Crystal; Space group; Functional; Result
Ba3Bi4O12; Im-3; PBEsol; "unit-cell volume 623.2 Å³; number of atoms in the cell 38"
PdSi; P4/nmm, no. 129; AM05; unit-cell volume (Z = 2) 55.40 Å³
rock-salt ZnO; -; PBE+D3; "unit-cell volume 80.38 Å³; number of atoms in the cell 8"
KAuO2; Cmcm, no. 63; HSE06; "unit-cell volume 315.7 Å³; number of atoms in the cell 16"
Ge4Se7F2; C2, no. 5; r²SCAN+rVV10; unit-cell volume (Z = 6) 2037 Å³
vacancy-ordered double perovskite Rb2PdI6; -; PET-OMat-S (machine-learned potential); "unit-cell volume 1500 Å³; number of formula units Z 4"
ZrSnPtS6; P3m1; r²SCAN+D3(BJ); "unit-cell volume (Z = 1) 192.0 Å³; volume per atom 21.33 Å³"
RhCuAl4; Cmmm; SevenNet-0 (machine-learned potential); unit-cell volume (Z = 2) 198.7 Å³
AmOI; P4/nmm; r²SCAN+rVV10; unit-cell volume (6 atoms) 148.0 Å³
BaCaNi; P21/m, no. 11; HSE06; unit-cell volume (Z = 2) 214.6 Å³
Hf4Nb8TlSi12Sb8Te4; I4/mmm; r²SCAN+rVV10; "unit-cell volume 1455 Å³; number of atoms in the cell 74; volume per atom 19.66 Å³"
WSTe; P63mc; PET-MAD-S 1.6+D3(BJ) (machine-learned potential); "unit-cell volume 126.9 Å³; number of formula units Z 2; volume per atom 21.15 Å³"
YAgO2; P63/mmc, no. 194; r2SCAN; "unit-cell volume 131.9 Å³; number of atoms in the cell 8; volume per atom 16.48 Å³"
Cs2Ge2Br3I3; Pmmm, no. 47; PBE; "unit-cell volume 396.4 Å³; number of atoms in the cell 10"
KAl2SbO6; C2/m, no. 12; r²SCAN+rVV10; "unit-cell volume 1786 Å³; number of atoms in the cell 140"
HoPtBi; P42/mmc, no. 131; PBEsol; "unit-cell volume (6 atoms) 152.9 Å³; volume per atom 25.48 Å³"
Zr8C3N5; Cm, no. 8; PET-OMat-S (machine-learned potential); "unit-cell volume (Z = 2) 399.9 Å³; volume per atom 12.50 Å³"
Mg2Nb3W5; Cmcm, no. 63; r2SCAN; "unit-cell volume 2861 Å³; number of atoms in the cell 160; volume per atom 17.88 Å³"
Zr5FeSb2; I4/mcm, no. 140; r2SCAN; "unit-cell volume 681.3 Å³; number of atoms in the cell 32; volume per atom 21.29 Å³"
Sc2GaAlO6; P-6m2, no. 187; PBEsol; "unit-cell volume 106.7 Å³; number of formula units Z 1"
Zr2Pd2Ag2InAl; P-4m2, no. 115; r²SCAN+SOC; "unit-cell volume 142.7 Å³; number of formula units Z 1"
TaSn3S7Te; P3m1, no. 156; rev-vdW-DF2; unit-cell volume (12 atoms) 269.4 Å³
PrRu4P12; Im-3, no. 204; PBE; "unit-cell volume 532.4 Å³; number of atoms in the cell 34; volume per atom 15.66 Å³"
CsPdCoF5; Imma; PBE+U; unit-cell volume (32 atoms) 552.6 Å³